Computed values

Compound & Symmetry & System & Theory & Remark & Result \\
\hline
chalcopyrite MgSiAs2 & I-42d & Al on Mg's site, in the growth that favours it most & r²SCAN with HSE06 band edges & further charges may be stable & formation energy in the +1 charge state with the Fermi level at the valence band maximum -0.41 eV; formation energy in the 0 charge state with the Fermi level at the valence band maximum 1.36 eV \\
ZnHg$_{2}$S$_{3}$ & Cmc2$_{1}$ & S antisite on the Hg site, in the growth limit that most favours this defect & r²SCAN with HSE06 band edges & further charges may be stable & formation energy in the +2 charge state with the Fermi level at the valence band maximum 0.81 eV; formation energy in the +1 charge state with the Fermi level at the valence band maximum 1.03 eV; formation energy in the 0 charge state with the Fermi level at the valence band maximum 1.59 eV \\
Pd$_{12}$Sc$_{2}$Ge$_{7}$ & P$\bar{6}$ & - & DFT-r2SCAN & - & Sc 3d orbital occupancy per atom 1.8; occupied Sc 3d band centre relative to E$_{F}$ -2.11 eV; Pd 4d orbital occupancy per atom 9.3; occupied Pd 4d band centre relative to E$_{F}$ -3.63 eV; Ge 4s orbital occupancy per atom 1.4; occupied Ge 4s band centre relative to E$_{F}$ -9.47 eV \\
NaCa2IO6 & P21/c & Cl on O's site, site 4e at 0.26 0.73 0.43 & r²SCAN with HSE06 band edges & - & ZPL position for hole capture by a center of charge 0 3.17 eV; lattice relaxation energy for hole capture by the 0 charge state 1.42 eV; ⟨ħω⟩ (h⁺ capture, initial q = 0) 58 meV; lower-bound Huang-Rhys factor for capture of a hole by the defect with charge 0 24.3; classical activation barrier to radiationless hole capture at a centre of charge 0 0.54 eV; PL peak position for radiative hole capture by the 0 charge state 1.75 eV \\
Ir$_{2}$RhFe & C2/m & - & DFT-r2SCAN & - & largest sphere-integrated spin magnetic moment 3.23 Bohr magnetons \\
Y$_{8}$Te$_{4}$Se$_{3}$S & R$\bar{3}$m & - & r²SCAN+rVV10 & - & lightness (L*) 70; CIELAB a* 3; yellowness (b*) 24; CIELAB chroma C* 25 \\
IrKSe$_{2}$ & R$\bar{3}$m & - & DFT-HSE06 & doubtful: it includes the strain energy of another functional's geometry & formation energy per atom -0.81 eV per atom \\
UCaP$_{2}$ & R$\bar{3}$m & - & DFT-r2SCAN & - & plasma frequency 1.77 eV; square root of the mean-square Fermi velocity 2.19 ×10⁵ m/s; electrical resistivity times electron MFP 41.5 ×10⁻¹⁶ Ω m²; lowest Drude plasma frequency 1.26 eV; largest principal value of ω$_{p}$ 1.97 eV; ρ$_{0λ}$ along the best axis 34.0 ×10⁻¹⁶ Ω m² \\
HfTi5C5 & C2/m & - & DFT-r2SCAN & - & ρ 6.24 g/cm³; ΔE vs. competing phases 75 meV atom⁻¹; energy of cohesion 7.09 eV per atom; density of states at the Fermi energy 0.34 per eV per atom \\
In$_{3}$KCl$_{6}$ & Pmc2$_{1}$ & - & r²SCAN+rVV10 & - & formation energy per atom -1.38 eV per atom \\
MnNiTe$_{3}$ & R$\bar{3}$ & - & DFT-r2SCAN & - & formation energy per atom -0.25 eV per atom \\
RhCoMn$_{2}$Ti$_{2}$Si$_{2}$ & P$\bar{4}$m2 & - & DFT-r2SCAN & - & net spin moment 0.00 μ_B/atom \\